formula  space group  theory  lattice thermal conductivity at 300 K by Slack's formula [W/(m K)]  experiment
cobalt phosphosulfide  Pca2₁  Slack's formula on r²SCAN's elastic constants  56.4  -
ZnAuF₅  P1̄  Slack's formula on r²SCAN's elastic constants  1.6  -
Pb₂SnBr₆  C2/m  Slack's formula on r²SCAN+rVV10's elastic constants  0.5  -
Ba₄GeTe₂  I4̄2d  Slack's formula on r²SCAN's elastic constants  1.7  -
scheelite-type barium tungstate  -  Slack's formula on PBE's elastic constants  1.5  thermal conductivity 3 W/(m K) (single crystal, 298 K)
LiSi₆As₃  Cc  Slack's formula on r²SCAN's elastic constants  6.6  -
CsPdTlAs₂  Cmcm  Slack's formula on r²SCAN+rVV10's elastic constants  0.3  -
Cu₂BeSiSe₄  I4̄  Slack's formula on r²SCAN's elastic constants  5.7  -